Computed values

| Crystal | Symmetry | Case | Functional | Remark | Result |
|---|---|---|---|---|---|
| Mg3Ni20P6 | Fm-3m | - | DFT-r2SCAN | metallic, and in good metals electrons carry most of the heat | Pugh's ratio B/G 2.60; compressional wave velocity 6.32 km/s; transverse sound velocity 3.19 km/s; average sound speed v_avg 3.57 km/s; θD 472 K; glass limit of κ_lat 1.4 W/(m·K) |
| PtS2O6F2 | P-3 | - | r2SCAN+rVV10 | - | centroid of the Pt-projected phonon DOS 104 cm^-1; centroid of the S-projected phonon DOS 673 cm^-1; centroid of the O-projected phonon DOS 508 cm^-1; centroid of the F-projected phonon DOS 351 cm^-1 |
| K2CaH3F | Immm | +0.5% biaxial strain in the (001) plane | DFT-PBEsol | - | V/N 19.1 Å3/atom |
| Pd2Ga3Ge | P-4m2 | spin-orbit: if heavy | r2SCAN with the coupling to phonons | - | r2SCAN electronic specific heat coefficient γ, including any spin-orbit correction 7.78 mJ/(mol K²) |
| SrIn2N2 | P63/mmc | - | HSE06 + SOC | - | intrinsic thermopower at 600 K with a scattering rate proportional to the density of states -920 uV/K; intrinsic thermopower at 900 K with a scattering rate proportional to the density of states -616 uV/K |
| Ca5Al3 | I4/mcm | - | DFT-r2SCAN | - | 3d-projected local density of states at the Fermi level per eV per calcium atom 0.38; 3p-projected local density of states at the Fermi level per eV per aluminum atom 0.77 |
| Ga2Al2PN3 | P3m1 | - | DFT-PBEsol | - | V/N 13.0 Å3/atom |
| YPdGa6 | P4/mmm | - | DFT-r2SCAN | - | worst-axis resistivity scaling figure of merit ρ0 × λ 30.7 ×10⁻¹⁶ Ω m² |